GGA-PBEsol gives cubic BiScO3 (Pm-3m, no. 221) a unit cell volume of 65.04 Å³ and a number of atoms in the cell of 5.

r²SCAN predicts that Mg16ZnAl12 (I-43m) has a unit cell volume (58 atoms) of 1139 Å³.

r²SCAN predicts that Ta3GaB2 (P63/mmc) has a unit cell volume (12 atoms) of 167.6 Å³.

GGA-PBEsol predicts that monoclinic ZnNaKO2 (C2/m, no. 12) has a unit cell volume (20 atoms) of 302.2 Å³.

HSE gives orthorhombic PtCa2O4 (Cmmm, no. 65) a unit cell volume (Z = 2) of 201.0 Å³.

GGA-PBE gives orthorhombic OsReHf (Cmcm, no. 63) a unit cell volume of 409.7 Å³ and a number of atoms in the cell of 24.

r²SCAN gives SmCuSb2 (P4/nmm) a unit cell volume of 188.1 Å³ and a number of atoms in the cell of 8.

CHGNet 0.3.0 (machine-learned potential) predicts that tetragonal Zn3CdO4 (P-4m2, no. 115) has a unit cell volume (8 atoms) of 107.7 Å³.

r²SCAN gives tetragonal AuAgPt6 (P4/mmm, no. 123) a unit cell volume (Z = 1) of 125.9 Å³.

GGA-PBEsol predicts that Ag2PdSn (P3m1) has a unit cell volume of 71.77 Å³ and a number of atoms in the cell of 4.

GGA-PBEsol gives hexagonal CuCaP (P6_3/mmc, no. 194) a unit cell volume of 106.9 Å³, a number of atoms in the cell of 6 and a volume per atom of 17.81 Å³.

PET-OMat-S+D3(BJ) (machine-learned potential) predicts that cubic IrBaCsH6 (F-43m, no. 216) has a unit cell volume of 574.2 Å³ and a number of atoms in the cell of 36.

BEEF-vdW gives orthorhombic Cd4MgTeS4 (Imm2, no. 44) a unit cell volume of 557.3 Å³ and a number of atoms in the cell of 20.

GGA-PBEsol gives In4GaAs3Sb2 (R3m) a unit cell volume (hexagonal axes) of 888.8 Å³ and a number of formula units Z of 3.

r2SCAN+rVV10 predicts that trigonal ZrTlCsCl6 (P-31c, no. 163) has a unit cell volume of 634.9 Å³, a number of formula units Z of 2 and a volume per atom of 35.27 Å³.

r²SCAN gives orthorhombic HgMn3S3Te (Pmm2, no. 25) (remark: not the ground state) a unit cell volume (Z = 1) of 202.3 Å³ and a volume per atom of 25.29 Å³.

PET-OMAD-S+D3(BJ) (machine-learned potential) predicts that monoclinic TiGe3O8 (C2/m, no. 12) has a unit cell volume (Z = 2) of 228.6 Å³.

r2SCAN+rVV10 predicts that Cu2CSe3 (Cmc21) has a unit cell volume (Z = 4) of 441.6 Å³.

r2SCAN+rVV10 gives hexagonal SnTeSe3 (P6_3mc, no. 186) a unit cell volume of 275.1 Å³ and a number of atoms in the cell of 10.

r2SCAN+rVV10 gives orthorhombic SnPbTe2 (Amm2, no. 38) a unit cell volume (8 atoms) of 261.1 Å³.

GGA-PBEsol predicts that orthorhombic NiZr2Si2 (Immm, no. 71) has a unit cell volume of 156.5 Å³ and a number of atoms in the cell of 10.

GGA-PBEsol predicts that rhombohedral ZnSc3N (R-3c, no. 167) has a unit cell volume (hexagonal axes, Z = 6) of 491.7 Å³.

PET-MAD-S 1.6 (machine-learned potential) gives B27 TiSi a unit cell volume (8 atoms) of 118.6 Å³.

r2SCAN+U gives orthorhombic CoLiGeO4 (Imma, no. 74) a unit cell volume of 260.7 Å³ and a number of formula units Z of 4.

HSE gives cubic Ru (Pm-3n, no. 223) a unit cell volume (8 atoms) of 109.1 Å³.

r2SCAN+rVV10 gives tetragonal HfO7N2 (I-4, no. 82) a unit cell volume of 1116 Å³ and a number of atoms in the cell of 80.

r²SCAN gives TiV2C (P4/nmm) a unit cell volume (8 atoms) of 97.76 Å³.

PBE+D3(BJ) gives HfSSe (R3m) a unit cell volume (hexagonal axes, 9 atoms) of 205.1 Å³ and a volume per atom of 22.79 Å³.

PET-OMAD-S (machine-learned potential) gives cubic B4As3N (P-43m, no. 215) a unit cell volume (Z = 1) of 91.63 Å³.

BEEF-vdW predicts that LaLiSTe (R-3m) has a unit cell volume (hexagonal axes, Z = 6) of 676.8 Å³.

r2SCAN+rVV10 gives monoclinic Zr2Sc3K3O10 (Cm, no. 8) a unit cell volume (36 atoms) of 553.3 Å³ and a volume per atom of 15.37 Å³.

GGA-PBEsol gives cubic Al2Y6O (Fm-3m, no. 225) a unit cell volume (36 atoms) of 844.8 Å³.